Calculated properties

Calculations on the TiN(001)/tungsten carbide-structured TaN(10−10) interface with r2SCAN+rVV10 yield a work of separation (WoS) of 1.66 J m⁻², a W_adh (upper limit 2 × metal surface energy) of 1.66 J m⁻², a wetting angle θ of 94 deg and an interfacial separation of 2.28 Å.
With r2SCAN+rVV10, we obtain for anti-Ruddlesden–Popper Ca4Bi2O(001) grown on P-AuBr(001) a work of interfacial separation of 0.305 J m⁻², a shortest film–substrate distance of 3.11 Å and an interface dipole Δ of -0.247 eV.
With r2SCAN+rVV10, we obtain for orthorhombic YCuS2(100) grown on tetragonal AlGaAs2(001) [zincblende (100)] a work of interfacial separation of 0.686 J m⁻², a shortest film–substrate distance of 2.48 Å and an interface dipole Δ of -0.119 eV.
Calculations on rutile RuO2(100) grown on cubic CsPbCl3(110) with r2SCAN+rVV10 (remark: this method failed a lab check: work of separation) yield a work of interfacial separation of 0.858 J m⁻².
Calculations on P63/mmc Ti3SiC2(0001) on Fm-3m Ar(100) with r2SCAN+rVV10 (remark: this method failed a lab check: work of separation) yield a work of interfacial separation of 0.13 J m⁻².
Calculations on Fm-3m CaF2(110) on Pnma GdAlO3(001) with r2SCAN+rVV10 yield a work of interfacial separation of 1.29 J m⁻², a shortest film–substrate distance of 2.22 Å and an interface dipole Δ of -1.78 eV.
Calculations on tetragonal Sm2O2Te(101) grown on orthorhombic InGaN2(010) [wurtzite (10-10)] with r2SCAN+rVV10 yield a work of interfacial separation of 1.29 J m⁻², a shortest film–substrate distance of 2.17 Å and an interface dipole Δ of -1.67 eV.
With r2SCAN+rVV10, we obtain for fcc Al(110) grown on orthorhombic CaB2O4(001) (remark: this method failed a lab check: work of separation) a work of interfacial separation of 0.518 J m⁻².